1. Heusler VCo2Sn: WC total spin moment 3.00 μB/formula unit
2. Ti(SO4)2 (space group P-3): r2SCAN+D4 total spin moment 0.00 μB/formula unit
3. Cu2MnIn (space group Fm-3m): revPBE total spin moment 3.83 μB/formula unit
4. Ba2LaRhO6 (space group Fm-3m): BLYP total spin moment 1.97 μB/formula unit
5. LaFeCoSi2 (space group I-4m2): r2SCAN total spin moment 0.00 μB/formula unit
6. Ti3V2As3 (space group P63/mcm): r2SCAN+rVV10 (remark: the magnetic order is undecided) total spin moment 0.46 μB/formula unit
7. FeB (space group Pnma): optB88-vdW total spin moment 1.12 μB/formula unit
8. BaIn2Te4 (space group I422): HSE06 total spin moment 0.00 μB/formula unit
9. CaThOs4P4 (space group P4/mmm): r2SCAN total spin moment 0.00 μB/formula unit
10. Ba15CdO4F24 (space group Cm): r2SCAN total spin moment 0.00 μB/formula unit
11. Hg2BeTe3 (space group Cc): r2SCAN total spin moment 0.00 μB/formula unit
12. Nb5CrGa2 (space group P-4m2): vdW-DF (remark: another spin order may be lower) total spin moment 1.63 μB/formula unit
13. BiSn2Se2I3 (space group Cmc21): r2SCAN+rVV10 total spin moment 0.00 μB/formula unit
14. β-MnO2 (space group P42/mnm): r2SCAN+rVV10 total spin moment 0.00 μB/formula unit
15. Sr2LaRuO6 (space group P-1): LDA (remark: not the ground state) total spin moment 2.97 μB/formula unit
16. Sr2InF7 (space group Aem2): r2SCAN total spin moment 0.00 μB/formula unit
17. Lu3AlO6 (space group Cmc21): PBE total spin moment 0.00 μB/formula unit
18. LiCo2AlO4 (space group C2/m): PBE (remark: another spin order may be lower) total spin moment 6.0 μB/formula unit
19. Cs2VO3 (space group Cmcm): r2SCAN+U (remark: the magnetic order is undecided) total spin moment 1.00 μB/formula unit
20. BaPdAuBi2 (space group P21/m): r2SCAN+rVV10 total spin moment 0.00 μB/formula unit
21. antifluorite Rb2O: HSE06 total spin moment 0.00 μB/formula unit
22. BaO3 (space group Aea2): r2SCAN+rVV10 total spin moment 0.00 μB/formula unit
23. YIrW3Se12 (space group P312): HSE06+D3 total spin moment 0.00 μB/formula unit
24. Ba24MnSn7O40 (space group I-4): r2SCAN (remark: the magnetic order is undecided) total spin moment 3.00 μB/formula unit